| Crystal | Symmetry | Functional | μ$_p$ at 600 K from AMSET [cm²/(V s)] | AMSET power factor S²σ at optimal hole doping at 600 K [μW/(cm K²)] | AMSET thermopower at 600 K for 10¹⁹ cm⁻³ hole doping [μV K⁻¹] | Peak p-type ZT at 600 K with an assumed lattice thermal conductivity | Second-best-axis μ$_p$ at 600 K computed with AMSET [cm²/(V s)] | Fröhlich scattering rate for holes in the pristine material at 600 K [per ps] |
|---|---|---|---|---|---|---|---|---|
| MgCdZn$_2$Te$_4$ | I$\bar{4}$2m, #121 | AMSET without the carriers' screening of phonons (r²SCAN's bands fitted to HSE06's, with spin-orbit coupling) | 20 | 11.4 | 389 | 0.48 | 20 | 126.0 |